SOGGA gives Ba1 Si2 in Cmmm a conventional cell volume of 143.0 Å³ and a number of formula units Z of 2.